Compound & Space group & Theory & Inversion energy by G0W0 (negative if inverted) [eV] & Margin of the class by G0W0 [eV] & Lasting inversion energy by G0W0 [eV] \\
\hline
rhombohedral Sb2Te3 & R-3m & G0W0@HSE06 with spin-orbit coupling & 0.08 & 0.08 & 0.08 \\